Calculated properties

* Al4SnO7 [Pmn21]: r²SCAN Cv (T = 50 K) 30 J/(mol K), Cv (T = 100 K) 77 J/(mol K), Cv (T = 200 K) 151 J/(mol K), Cv (T = 298 K) 200 J/(mol K), Cv (T = 600 K) 265 J/(mol K), Cv (T = 1000 K) 286 J/(mol K)
* Pt3Ti2Mg2 [No. 160]: r²SCAN E_hull 36 meV per atom, E_coh per atom 5.12 eV/atom, electronic DOS g(EF) 0.03 per eV per atom, Sommerfeld parameter γ from the bare DOS at EF 0.49 mJ/(mol K²), crystallographic density Dx 10.25 g/cm³, formation energy with SOC -0.849 eV/atom
* V4La3SrO16 [No. 115]: r²SCAN Cv (T = 50 K) 94 J/(mol K), Cv (T = 100 K) 233 J/(mol K), Cv (T = 200 K) 384 J/(mol K), Cv (T = 298 K) 461 J/(mol K), Cv (T = 600 K) 552 J/(mol K), Cv (T = 1000 K) 581 J/(mol K)
* BaMnGa2Ge [P4/mmm]: r²SCAN E_hull 161 meV per atom, E_coh per atom 3.30 eV/atom, electronic DOS g(EF) 0.32 per eV per atom, Sommerfeld parameter γ from the bare DOS at EF 3.75 mJ/(mol K²), crystallographic density Dx 6.08 g/cm³
* RhCoLaGe2 [No. 119]: r²SCAN E_hull 13 meV per atom, E_coh per atom 5.11 eV/atom, electronic DOS g(EF) 0.57 per eV per atom, Sommerfeld parameter γ from the bare DOS at EF 6.70 mJ/(mol K²), crystallographic density Dx 8.13 g/cm³
* Sr2La2Cu3FeO10 [Pbam]: r2SCAN+U E_hull 0.0 meV per atom, electronic DOS g(EF) 0.13 per eV per atom, Sommerfeld parameter γ from the bare DOS at EF 5.6 mJ/(mol K²), crystallographic density Dx 6.35 g/cm³
* Fe2EuP2 [No. 139]: r²SCAN Cv (T = 50 K) 29.5 J/(mol K), Cv (T = 100 K) 64.0 J/(mol K), Cv (T = 200 K) 99.5 J/(mol K), Cv (T = 298 K) 112.0 J/(mol K), Cv (T = 600 K) 121.5 J/(mol K), Cv (T = 1000 K) 123.5 J/(mol K)
* IrRhHfSc [No. 216]: r²SCAN E_hull 18 meV per atom, E_coh per atom 6.79 eV/atom, electronic DOS g(EF) 0.61 per eV per atom, Sommerfeld parameter γ from the bare DOS at EF 5.76 mJ/(mol K²), crystallographic density Dx 12.69 g/cm³, formation energy with SOC -1.050 eV/atom
* Ca2YMg9 [R-3m]: r²SCAN E_hull 35 meV per atom, E_coh per atom 2.04 eV/atom, electronic DOS g(EF) 0.56 per eV per atom, Sommerfeld parameter γ from the bare DOS at EF 16.0 mJ/(mol K²), crystallographic density Dx 2.03 g/cm³
* Rh3Pt2Ni [P3m1]: PBEsol+DMFT (remark: not the ground state) γ 42.780 mJ/(mol K²)
* Cr4LuC4 [No. 87]: PBEsol+DMFT γ 21.708 mJ/(mol K²)
* Zn10Cu2Hf [No. 69]: r²SCAN E_hull 6 meV per atom, E_coh per atom 2.36 eV/atom, electronic DOS g(EF) 0.23 per eV per atom, Sommerfeld parameter γ from the bare DOS at EF 7.0 mJ/(mol K²), crystallographic density Dx 8.73 g/cm³, formation energy with SOC -0.143 eV/atom
* Ti2ZnN [Cmcm]: PBEsol+DMFT γ 6.156 mJ/(mol K²)
* AlMg2CuSe4 [No. 121]: r²SCAN S_vib(50 K) 34.4 J/(mol K), S_vib(100 K) 94.4 J/(mol K), S_vib(200 K) 194.4 J/(mol K), S_vib(298 K) 264.0 J/(mol K), S_vib(600 K) 397.6 J/(mol K), S_vib(1000 K) 498.4 J/(mol K)
* PrNbO4 (praseodymium niobate) [No. 15]: r²SCAN S_vib(50 K) 9.0 J/(mol K), S_vib(100 K) 33.6 J/(mol K), S_vib(200 K) 84.0 J/(mol K), S_vib(298 K) 125.4 J/(mol K), S_vib(600 K) 215.4 J/(mol K), S_vib(1000 K) 288.6 J/(mol K)
* Ni4Ca3LiH12 [No. 229], element: Li: a learned potential, harmonic, on a structure that the potential relaxed and DFT didn't MLIP ratio of the top to the bottom of the first phonon gap (1 if gapless) 2.06, ZPE (MLIP) 124.9 meV per atom, harmonic lattice entropy at 298 K from ML force field phonons 250 J/(mol K), average vibrational frequency of Li from a machine-learning potential 188 cm^-1, rms displacement of Li along one axis at 298 K from a machine-learned potential 0.183 Å
* Gd3AuO6 [P-1]: r²SCAN S_vib(50 K) 24 J/(mol K), S_vib(100 K) 72 J/(mol K), S_vib(200 K) 163 J/(mol K), S_vib(298 K) 238 J/(mol K), S_vib(600 K) 393 J/(mol K), S_vib(1000 K) 516 J/(mol K)
* Ga3PtLa4 [No. 25]: r²SCAN E_hull 39 meV per atom, E_coh per atom 4.54 eV/atom, electronic DOS g(EF) 0.84 per eV per atom, Sommerfeld parameter γ from the bare DOS at EF 15.84 mJ/(mol K²), crystallographic density Dx 7.33 g/cm³, formation energy with SOC -0.794 eV/atom
* Al4Ir5Sc [No. 123]: r²SCAN E_hull 12 meV per atom, E_coh per atom 6.45 eV/atom, electronic DOS g(EF) 0.30 per eV per atom, Sommerfeld parameter γ from the bare DOS at EF 7.1 mJ/(mol K²), crystallographic density Dx 13.14 g/cm³, formation energy with SOC -1.023 eV/atom
* MoTaCN [No. 160]: PBEsol+DMFT γ 3.728 mJ/(mol K²)
* Pd2PTe2 [P63/mmc]: r2SCAN+rVV10 E_hull 165 meV per atom, E_coh per atom 3.73 eV/atom, electronic DOS g(EF) 0.51 per eV per atom, Sommerfeld parameter γ from the bare DOS at EF 6.05 mJ/(mol K²), crystallographic density Dx 7.98 g/cm³, formation energy with SOC -0.241 eV/atom
* Ga3CoCa [No. 107]: r²SCAN E_hull 132 meV per atom, E_coh per atom 3.37 eV/atom, electronic DOS g(EF) 0.59 per eV per atom, Sommerfeld parameter γ from the bare DOS at EF 6.95 mJ/(mol K²), crystallographic density Dx 5.67 g/cm³
* Fe2CoSi [C2/m]: PBEsol+DMFT γ 82.12 mJ/(mol K²)
* Ag5Sb [Amm2]: r²SCAN E_hull 83 meV per atom, E_coh per atom 2.73 eV/atom, electronic DOS g(EF) 0.28 per eV per atom, Sommerfeld parameter γ from the bare DOS at EF 4.02 mJ/(mol K²), crystallographic density Dx 9.63 g/cm³, formation energy with SOC 0.085 eV/atom